Computed values

With r2SCAN + SOC, we obtain for Ga2NiFe6 [Immm] a m_L(Ni) with spins along the a direction of 0.054 μB and a Ni orbital moment for magnetization along the b axis of 0.054 μB.